{"formula": "Al2B", "sg": "P-3m1", "xc": "PBEsol+D3", "calculated VBM–CBM gap [eV]": 0.00}
{"formula": "tantalum(III) nitride", "sg": "P6_3/mmc", "xc": "HSE06", "calculated VBM–CBM gap [eV]": 0.00, "measured": "TaN (ε, hexagonal, P-62m): band gap 0 eV (a metal, no gap)"}
{"formula": "RuAsTe", "sg": "P2_1/c", "xc": "GW (G₀W₀@r2SCAN)", "calculated VBM–CBM gap [eV]": 1.36}
{"formula": "Tl2CuPSe4", "sg": "I-4", "xc": "HSE06", "calculated VBM–CBM gap [eV]": 1.50}
{"formula": "TlBSe3", "sg": "Cc", "xc": "evGW0", "calculated VBM–CBM gap [eV]": 2.03}
{"formula": "YSbO2S", "sg": "Pnma", "xc": "HSE06+D3", "calculated VBM–CBM gap [eV]": 2.56}
{"formula": "TeSe2", "sg": "C2", "case": "uniaxial strain ∥ [010]: +1.6%, transverse dimensions constant", "xc": "optB86b-vdW", "remark": "doubtful: it relaxed to a cell whose proportions differ from the given one's by over 8%", "calculated VBM–CBM gap [eV]": 0.26}
{"formula": "CsCuOsBr6", "sg": "P312", "xc": "r2SCAN+rVV10", "calculated VBM–CBM gap [eV]": 0.07}